DFT results

TbErAg$_{2}$S$_{4}$ (Cmm2, no. 35) | r2SCAN | electron effective mass 0.55 m_e
RbSr2SbO5 (Immm) | r2SCAN | electron effective mass 0.45 m_e
Ca$_{2}$ZnMoO$_{6}$ (R3, no. 146) | r2SCAN | electron effective mass 5.40 m_e
Rb2PaPu2S6 (C2/m) | r2SCAN+rVV10 | electron effective mass 21.00 m_e
SrNiF6 (R-3m) | r2SCAN+U | electron effective mass 3.40 m_e
AlGaS2Se (Cmc21), +1.6% biaxial strain in the (010) plane | PBEsol+D3(BJ) | electron effective mass 0.42 m_e
RbAgS (Cmcm, no. 63) | r2SCAN+rVV10 | electron effective mass 0.57 m_e
Cs$_{2}$HgClBr$_{3}$ (Immm, no. 71) | PBEsol | electron effective mass 0.53 m_e
CuMgMn4O8 (P1) | r2SCAN+U | electron effective mass 0.88 m_e
RbBeP (P6$_{3}$/mmc, no. 194) | optPBE-vdW (remark: doubtful) | electron effective mass 0.37 m_e
C4H9NO4Se (Pc), at 4.5 GPa | r2SCAN+D3(BJ) | electron effective mass 1.89 m_e
Na$_{2}$Ba$_{3}$PaS$_{6}$ (C2/m, no. 12) | r2SCAN+rVV10 | electron effective mass 0.75 m_e